First-principles data

[r²SCAN+rVV10] La₄AlSbN (Cmcm, #63): Sb quadrupolar coupling magnitude = 106 MHz, highest ν_NQR(Sb) = 30.9 MHz, zz component of the N electric-field-gradient tensor in its principal axis system = 3.90 ×10²¹ V/m², EFG asymmetry (N) = 0.01, N quadrupolar coupling magnitude = 1.93 MHz, highest ν_NQR(N) = 1.45 MHz
[r²SCAN+U+rVV10] CuSb₂F₁₂ (P1̄, #2): Sb quadrupolar coupling magnitude = 73.1 MHz, highest ν_NQR(Sb) = 21.7 MHz
[r²SCAN] La₃ZnIn₂ (P4/mmm, #123): In quadrupolar coupling magnitude = 118 MHz, highest ν_NQR(In) = 19.6 MHz
[r²SCAN+rVV10] Y3SeBr4Cl3 (P3m1): Cl quadrupolar coupling magnitude = 10.2 MHz, highest ν_NQR(Cl) = 5.33 MHz
[r²SCAN+U] HfVO₄ (P2/c, #13): V quadrupolar coupling magnitude = 5.95 MHz, highest ν_NQR(V) = 1.24 MHz
[r²SCAN+rVV10] Tl₂ReBr₂Cl₄ (I4/mmm, #139): Cl quadrupolar coupling magnitude = 25.5 MHz, highest ν_NQR(Cl) = 12.8 MHz
[r²SCAN] RbMgPO₄ (Pna2₁, #33): Mg quadrupolar coupling magnitude = 1.79 MHz, highest ν_NQR(Mg) = 0.514 MHz, zz component of the P electric-field-gradient tensor in its principal axis system = 0.20 ×10²¹ V/m², EFG asymmetry (P) = 0.96
[r²SCAN+U] serrabrancaite (MnPO₄·H₂O): H quadrupolar coupling magnitude = 0.218 MHz, highest ν_NQR(H) = 0.168 MHz, zz component of the P electric-field-gradient tensor in its principal axis system = -0.90 ×10²¹ V/m², EFG asymmetry (P) = 0.93
[r²SCAN+rVV10] RbKSn2Br6 (R3): K quadrupolar coupling magnitude = 1.39 MHz, highest ν_NQR(K) = 0.695 MHz
[r²SCAN+rVV10] C₁₁H₆ClMnO₄S (P1̄, #2): S quadrupolar coupling magnitude = 25.8 MHz, highest ν_NQR(S) = 14.4 MHz, zz component of the Cl electric-field-gradient tensor in its principal axis system = 35.0 ×10²¹ V/m², EFG asymmetry (Cl) = 0.15, Cl quadrupolar coupling magnitude = 69.2 MHz, highest ν_NQR(Cl) = 34.7 MHz
[r²SCAN+rVV10] CsRbYb₂P₂ (P4mm, #99): Rb quadrupolar coupling magnitude = 6.54 MHz, highest ν_NQR(Rb) = 3.27 MHz
[r²SCAN+rVV10] Cs₂PdI₂Br₄ (I4/mmm, #139): I quadrupolar coupling magnitude = 1990 MHz, highest ν_NQR(I) = 597 MHz, zz component of the Br electric-field-gradient tensor in its principal axis system = 41.1 ×10²¹ V/m², EFG asymmetry (Br) = 0.02, Br quadrupolar coupling magnitude = 307 MHz, highest ν_NQR(Br) = 153 MHz
[r²SCAN] ScPd₈Bi₂ (Immm, #71): Bi quadrupolar coupling magnitude = 196 MHz, highest ν_NQR(Bi) = 31.9 MHz
[r²SCAN] BiGaZrO₅ (C2/c, #15): Ga quadrupolar coupling magnitude = 13.3 MHz, highest ν_NQR(Ga) = 6.73 MHz, zz component of the Zr electric-field-gradient tensor in its principal axis system = 10.3 ×10²¹ V/m², EFG asymmetry (Zr) = 0.44, Zr quadrupolar coupling magnitude = 44.0 MHz, highest ν_NQR(Zr) = 12.7 MHz
[r²SCAN+rVV10] KNa₂InCl₄ (P2/m, #10): In quadrupolar coupling magnitude = 33.4 MHz, highest ν_NQR(In) = 5.51 MHz
[r²SCAN] LuScIn (P6₃/mmc, #194): Sc quadrupolar coupling magnitude = 10.2 MHz, highest ν_NQR(Sc) = 2.19 MHz, zz component of the In electric-field-gradient tensor in its principal axis system = 3.99 ×10²¹ V/m², EFG asymmetry (In) = 0.00, In quadrupolar coupling magnitude = 74.5 MHz, highest ν_NQR(In) = 12.4 MHz
[r²SCAN] Pd₂GaAl₂ (P3̄m1, #164): Ga quadrupolar coupling magnitude = 49.6 MHz, highest ν_NQR(Ga) = 24.8 MHz, zz component of the Al electric-field-gradient tensor in its principal axis system = -2.29 ×10²¹ V/m², EFG asymmetry (Al) = 0.00, Al quadrupolar coupling magnitude = 8.12 MHz, highest ν_NQR(Al) = 2.43 MHz
[r²SCAN] Mn₂RuN (R3m, #160): N quadrupolar coupling magnitude = 0.404 MHz, highest ν_NQR(N) = 0.347 MHz
[r²SCAN] Hf₂TiNiIr₂Al₃ (Amm2, #38): Ti quadrupolar coupling magnitude = 22.3 MHz, highest ν_NQR(Ti) = 4.74 MHz, zz component of the Ni electric-field-gradient tensor in its principal axis system = 3.21 ×10²¹ V/m², EFG asymmetry (Ni) = 0.07, Ni quadrupolar coupling magnitude = 12.6 MHz, highest ν_NQR(Ni) = 6.29 MHz
[r²SCAN] CaScF₅ (Immm, #71): Sc quadrupolar coupling magnitude = 11.1 MHz, highest ν_NQR(Sc) = 2.35 MHz
[r²SCAN] MgTaPd₂ (P4/mmm, #123): Pd quadrupolar coupling magnitude = 24.2 MHz, highest ν_NQR(Pd) = 7.26 MHz
[r²SCAN] Ca₂PtAl₄Ge₂ (I4/mmm, #139): Al quadrupolar coupling magnitude = 12.3 MHz, highest ν_NQR(Al) = 3.34 MHz, zz component of the Ge electric-field-gradient tensor in its principal axis system = -2.05 ×10²¹ V/m², EFG asymmetry (Ge) = 0.00, Ge quadrupolar coupling magnitude = 9.70 MHz, highest ν_NQR(Ge) = 1.62 MHz
[r²SCAN] BaCuPu₂N₄ (Cmcm, #63): Cu quadrupolar coupling magnitude = 6.07 MHz, highest ν_NQR(Cu) = 3.42 MHz
[r²SCAN+rVV10] CaC₂S₂O₆F₆ (R3̄, #148): O quadrupolar coupling magnitude = 7.56 MHz, highest ν_NQR(O) = 2.25 MHz, zz component of the F electric-field-gradient tensor in its principal axis system = 27.7 ×10²¹ V/m², EFG asymmetry (F) = 0.02